Calculated properties

| crystal | space group | theory | shortest Cu–Cl bond length [Å] | shortest Na–Cl bond length [Å] |
|---|---|---|---|---|
| Na2CuCl4 | C2/m | r²SCAN+U | 2.29 | 2.73 |